First-principles data

Calculations on cubic Ba-Sr-Zn compound BaSr3Zn (Pm-3m) with r2SCAN yield a mean atomic volume of 51.5 Å³/atom. With r2SCAN, we obtain for Pd9Ga2Bi (P4/mmm) an elastic stiffness constant C11 of 194 GPa, an elastic stiffness constant C12 of 147 GPa, an elastic stiffness constant C13 of 148 GPa, an elastic stiffness constant C33 of 198 GPa, an elastic stiffness constant C44 of 64.6 GPa and an elastic stiffness constant C66 of 61.0 GPa. With HSE06, we obtain for P_Al in melt-quenched amorphous O-Al (40 at.% Al, balance O) (remark: this method missed its lab check; a learned potential made the glass; often inside a band) a σ[ε_vert(0→+1) − E_VBM] over sites of 0.60 eV. With r2SCAN, we obtain for an orthorhombic Nd-Ni-Al compound Nd2Ni2Al(011) slab (Immm) (Nd-terminated, with Ni beneath) an E_vac − EF of 2.58 eV. Calculations on Mn2TiV3(PO4)6 (P1) with r2SCAN+U yield a Bader volume averaged over Mn sites of 11.6 Å3, a Bader volume averaged over Ti sites of 6.7 Å3, a Bader volume averaged over V sites of 7.5 Å3, a Bader volume averaged over P sites of 2.8 Å3 and a Bader volume averaged over O sites of 15.3 Å3. With HSE06, we obtain for C on P's site next to P on In's site in zinc-blende InP (F-43m) a trap level Et − Ev (+/0) of 1.29 eV, a trap depth Ec − Et (+/0) of 0.06 eV, a trap level Et − Ev (0/-) of 1.31 eV and a trap depth Ec − Et (0/-) of 0.04 eV. Calculations on cubic Cr-Au compound CrAu3 (Pm-3m) with r2SCAN yield a density of states within about 0.4 eV of the Fermi energy of 0.374 states/eV per atom, a degree of spin polarisation around EF of 7.21 %, a Γ-point frequency of the computational cell's topmost phonon branch of 182.0 cm^-1 and a max. atomic spin moment ms of 4.078 Bohr magnetons. With r2SCAN+SOC, we obtain for hole transport in rhombohedral Cs2LiAl3F12 (cesium lithium aluminum fluoride) (R-3m) (remark: The holes are so heavy that they may hop rather than move in bands, which the calculation assumes) a Seebeck coefficient (1e+18 cm⁻³ doping, 900 K) of 927 μV/K, a Seebeck coefficient (1e+19 cm⁻³ doping, 900 K) of 729 μV/K, a Seebeck coefficient (1e+20 cm⁻³ doping, 900 K) of 530 μV/K and a Seebeck coefficient (1e+21 cm⁻³ doping, 900 K) of 332 μV/K. With r2SCAN, we obtain for rhombohedral LiAsP2S6 (R3) a net spin moment of 0.00 Bohr magnetons per atom. Calculations on tetragonal B2AsP (P-4m2) (absolute temperature 300 K) with r2SCAN yield a phonon thermal conductivity in the a direction inside one 100 nm grain of 81 W/(m·K), a b-axis lattice thermal conductivity of a single 100 nm grain of 81 W/(m·K) and an intragranular κ_lat along the c axis (grain size 100 nm) of 47 W/(m·K). Calculations on tetragonal BaFe2C2 (barium iron carbide) (I4/mmm) (+3% isotropic strain within the (001) plane) with PBEsol yield a lowest zone-center optical phonon frequency (negative if imaginary) of 86.82 cm^-1. With r2SCAN, we obtain for a CaF2-type PtGa2(100) slab (terminated by a half layer of Pt, with 2 Ga beneath) an E_vac − EF of 4.76 eV. Calculations on trigonal Ti4Ga2CN (P-3m1) with HSE06 yield a calculated band gap of 0.00 eV. With r2SCAN+U, we obtain for trigonal K3TlCo2F9 (potassium thallium cobalt fluoride) (P-3m1) an electron DOS mass mde of 0.90 m₀, an effective density of states for electrons at T = 300 K of 2.1e+19 cm^-3, a ΔE to next CB (same spin) of 3.14 eV, an effective mass of holes of 11 m₀, a hole density-of-states effective mass of 11 m₀ and a hole effective density of states (Nv) at 300 K of 9.6e+20 cm^-3. With r2SCAN+rVV10, we obtain for the 2D heterostructure Bi2Te3/PbI2 an interlayer binding energy of 10.2 meV/Å^2 and an interlayer distance of 3.73 Å. Calculations on AlBAs2 (R3m) with r2SCAN yield a lowest zone-center optical phonon frequency (negative if imaginary) of 64.37 cm^-1.